Calculated properties

At the the learned potential PET-MAD, at its own relaxed structure and not DFT's level, LuYO3 (Pnma) shows a volume per atom (ML potential) of 13.43 Å3/atom, a formation energy predicted by a machine-learning potential of -3.883 eV atom⁻¹ and an energy with respect to competing phases using a machine-learning interatomic potential of 77 meV atom⁻¹.